Simulation summary

With DFT-r2SCAN, we obtain for InGa2Sn (Pmmn) a Fermi-level density of states of 0.44 per eV per atom.

Calculations on Ba13Nb14O42 (P-1) with DFT-r2SCAN yield a net magnetic moment μ of 0.00 Bohr magnetons per atom.

Calculations on HfSnBr6 (P-31c) with r2SCAN+rVV10 yield an average Hf Bader charge of 2.30 e, an average Sn Bader charge of 1.22 e and an average Br Bader charge of -0.59 e.

With r2SCAN+rVV10, we obtain for MgSe (R-3m) (remark: has imaginary modes; without LO-TO splitting) a highest phonon wavenumber at q = 0 (without LO–TO splitting) of 302 1/cm.

With DFT-r2SCAN, we obtain for the (001) surface plane of NdRu2Ge2 (I4/mmm) (top layer half a layer of Nd, then Ge) a mean in-plane tensile surface stress of 0.4 N/m.

Calculations on a cubic NaBr (100)/cubic GaN (110) stack with r2SCAN+rVV10 with HSE06 band edges yield a VBO (NaBr − GaN) of -0.794 eV and a CBO (NaBr − GaN) of 1.54 eV.

Calculations on RbTmZrSe4 (P-1) with r2SCAN+rVV10 yield a V/N of 31.6 Å³/atom.

Calculations on Sc6Sn2Si (P-62m) with DFT-r2SCAN yield a net magnetic moment μ of 0.65 Bohr magnetons per atom.

Calculations on Sr2RhGa6 (P-3m1) with DFT-r2SCAN yield a Sr 4d PDOS at EF (states/eV/Sr atom) of 0.30, a Rh 4d PDOS at EF (states/eV/Rh atom) of 0.57, a Ga 4s PDOS at EF (states/eV/Ga atom) of 0.072 and a Ga 4p PDOS at EF (states/eV/Ga atom) of 0.32.

Calculations on the (11-20) surface of SrTiO3 (R-3) (5.4 Å film) with HISS yield a calculated electronic band gap of 5.90 eV. When bulk SrTiO3 (perovskite) is measured, the band gap is 3.2 eV (indirect, approximate).

Calculations on Hg7P4Br6 (P2_1/c) with r2SCAN + SOC yield a spin-orbit-induced spin splitting in the valence band of 0.00 meV, a coefficient α of the SOC-induced valence-band spin splitting of 0.00 eV Å, a conduction-band spin splitting Δc of 0.00 meV and a linear spin-splitting coefficient of the conduction band of 0.00 eV Å.

Calculations on SrCa2F6 (P-31m) ((0001) plane strained biaxially by +0.8%) with HISS yield a minimum optical phonon frequency ω_min at the Γ point (imaginary modes negative) of 80.70 1/cm.

Calculations on Mg4ZnO5 (C2/m) with DFT-PBEsol yield a minimum optical phonon frequency ω_min at the Γ point (imaginary modes negative) of 146.6 1/cm, an average high-frequency dielectric constant of 3.506, an average lattice thermal conductivity at 300 K of 15.15 W/(m K), a mean phonon thermal conductivity κph at 300 K, excluding phonon-isotope scattering of 15.71 W/(m K) and a mean long-wavelength refractive index of 1.873.

Calculations on As-site Si (Si_As) in CaAs2O6 (P-31m) (under the most favorable growth conditions for the defect) with r2SCAN with HSE06 band edges (remark: further charges may be stable) yield a defect formation energy E^f for a mid-gap Fermi level of 1.10 eV.

Calculations on a defect pair of O-site C and Hf-site Sn (C_O–Sn_Hf) in m-hafnium dioxide with DFT-r2SCAN (remark: the host may rearrange around C_O–Sn_Hf(+6); C_O–Sn_Hf(+6) may not be converged) yield a metastable (6+/5+) thermodynamic transition level above the valence band edge of 1.31 eV.

With DFT-r2SCAN, we obtain for Pt9Zn2In (P4/mmm) an imaginary part of the interband dielectric function at 0.5 eV of 38, an imaginary part of the interband dielectric function at 0.75 eV of 30, an imaginary part of the interband dielectric function at 1 eV of 33, an imaginary part of the interband dielectric function at 1.25 eV of 30, an imaginary part of the interband dielectric function at 1.5 eV of 29 and an imaginary part of the interband dielectric function at 2 eV of 37.

With DFT-r2SCAN, we obtain for CdNpTiO6 (P-31c) an effective density of states for holes at T = 300 K of 1.9e+21 cm^-3, a splitting between the top valence band and the next same-spin band of 0.00 eV and an E_VBM − E_VBM(opposite spin) of 0.61 eV.

Calculations on Au2InGa2 (P6_3/mmc) with PBEsol + SOC yield a superconducting pairing gap of 0.061 meV, a London magnetic penetration depth of 39 nm, a coherence length of 2100 nm, a Sommerfeld constant γ including the electron-phonon factor (1 + λ) of 6.2 mJ/(K² mol of formula units), a spin-summed density of states at the Fermi energy of 0.36 per eV per atom and a plasma energy ħω_p of 6.1 eV.

Calculations on LiLa2Ni4Si3 (P-4m2) with DFT-r2SCAN yield a closest Ni–Si contact distance of 2.36 angstrom, a closest Li–Ni contact distance of 2.41 angstrom and a closest La–Ni contact distance of 3.11 angstrom.

Calculations on AuAlS2 (Ibam) with r2SCAN+rVV10 shifted to the HSE06 gap yield a calculated absorption threshold measured from the band-gap energy of 0.44 eV, a photon energy hν at the 10 per micron onset of direct absorption of 2.78 eV, an optical absorption coefficient for vertical transitions at a wavelength of 589 nm of 0.00 per μm and a photovoltaic efficiency limit of a 0.5 μm film from direct optical transitions of 10.1 %.

With MACE-MPA-0 (machine-learned potential), we obtain for Sn2Ge2SSe3 (I4/mmm) a V/N of 24.6 Å³/atom.

With r2SCAN+U, we obtain for Be2FeF6 (C2/c) an effective density of states for holes at T = 300 K of 1.7e+21 cm^-3, a splitting between the top valence band and the next same-spin band of 0.00 eV and an E_VBM − E_VBM(opposite spin) of 1.95 eV.

With DFT-r2SCAN, we obtain for Ba14SrCa (P4/mmm) a net magnetization of 0.007 T and a spin polarization at EF of 28 %.

With DFT-r2SCAN, we obtain for AgCuPd2F8 (P-1) a C11 of 67.6 GPa, a C12 of 47.7 GPa, a C13 of 52.9 GPa, a C22 of 80.3 GPa, a C23 of 63.2 GPa and a C33 of 81.8 GPa.